DFT results

* KNbB2O6 in #31: HSE06, on the structure from PBE0 high-frequency dielectric constant (HSE06) 2.93